{"compound": "VFeNi2", "space_group": "P4/mmm", "system": "+1% biaxial strain in the (001) plane, other dimensions held", "method": "PBEsol+DMFT", "electronic specific heat coefficient [mJ/(mol K²)]": 23.076}